Computed values

Within r²SCAN, Pd6B (space group C2/c, No. 15) is found to have an energy above hull of 0.0 meV/atom, a cohesive energy of 4.60 eV/atom, a states at Fermi level of 0.55 per eV per atom, an unenhanced Sommerfeld coefficient of 9.03 mJ/(mol K²) and a density of 10.99 g/cm³.